Calculated properties

Task: estimate the r2SCAN result for Al2CuAg [P3m1].
Answer: wavenumber of the lowest-lying optical phonon at the Brillouin zone centre (negative if imaginary) 71.08 1/cm